Calculated properties

| crystal | space group | theory | remark | result |
|---|---|---|---|---|
| Al<sub>2</sub>In<sub>2</sub>NP<sub>3</sub> | Cm, no. 8 | PET-OMat-S (machine-learned potential) | - | volume of the unit cell 326.5 Å³; number of formula units Z 2 |
| wurtzite indium arsenide | - | LDA | - | conventional cell volume 109.9 Å³; number of formula units Z 2; volume per atom 27.48 Å³ |
| Ba<sub>2</sub>HfS<sub>4</sub> | I4/mmm, no. 139 | PBEsol | - | volume of the conventional unit cell 372.9 Å³; number of atoms in the cell 14 |
| Lu<sub>2</sub>H<sub>2</sub>ClI<sub>3</sub> | P3m1, no. 156 | rVV10 | - | cell volume 192.0 Å³; number of atoms in the cell 8 |
| ZrCuGa | P-6m2, no. 187 | PBEsol | - | cell volume 96.86 Å³; number of formula units Z 2 |
| Sc<sub>6</sub>Hf<sub>2</sub>WC<sub>8</sub> | Cm, no. 8 | r2SCAN | - | conventional cell volume (34 atoms) 452.2 Å³; volume per atom 13.30 Å³ |
| NaCa<sub>2</sub>LaS<sub>4</sub> | Cmmm, no. 65 | r2SCAN+rVV10 | - | unit cell volume 383.0 Å³; number of formula units Z 2 |
| CaBaC₂O₆ | R-3m, no. 166 | PBEsol | - | unit cell volume (hexagonal axes) 416.1 Å³; number of formula units Z 3; volume per atom 13.87 Å³ |
| ordered MgS<sub>0.5</sub>Se<sub>0.5</sub> | P3m1, no. 156 | PBEsol+D3(BJ) | - | unit-cell volume 289.4 Å³; number of atoms in the cell 12; volume per atom 24.11 Å³ |
| CaLaNS | R3m | r2SCAN | - | cell volume V (hexagonal axes, Z = 3) 249.0 Å³; volume per atom 20.75 Å³ |
| LaPdSb | P6<sub>3</sub>mc, no. 186 | r2SCAN | - | conventional cell volume 153.1 Å³; number of atoms in the cell 6 |
| Pt<sub>3</sub>Ni<sub>2</sub>Cd | P4/mmm, no. 123 | MS0 | doubtful | unit cell volume 84.45 Å³; number of formula units Z 1; volume per atom 14.07 Å³ |
| FeRu<sub>6</sub>P<sub>4</sub> | P-6m2, no. 187 | r2SCAN | - | unit cell volume (Z = 1) 147.4 Å³ |
| Bi<sub>14</sub>O<sub>20</sub>(SO<sub>4</sub>) | Cm, no. 8 | r2SCAN+rVV10 | - | volume of the unit cell 1279 Å³; number of atoms in the cell 78; volume per atom 16.40 Å³ |
| Sr<sub>2</sub>ZrO<sub>4</sub> | Pbca, no. 61 | r2SCAN | - | cell volume V 432.0 Å³; number of atoms in the cell 28 |
| Li<sub>2</sub>MgCd | Fm-3m, no. 225 | r2SCAN | - | unit cell volume 295.5 Å³; number of formula units Z 4; volume per atom 18.47 Å³ |